1. CsNiBr3 (cesium nickel bromide) (P63/mmc): r2SCAN+U+rVV10 net moment 0.0 μB/atom